Calculated properties

| Formula | Symmetry | Functional | Refractive index n for polarisation along θ = 50° from z, φ = 33° from x | Refractive index n for polarisation along θ = 42° from z, φ = −171° from x | Refractive index n for polarisation along θ = 78° from z, φ = −67° from x |
|---|---|---|---|---|---|
| triclinic Ba₃SrCa₂W₂O₁₂ | P1 | DFT (r2SCAN) | 2.030 | 2.031 | 2.038 |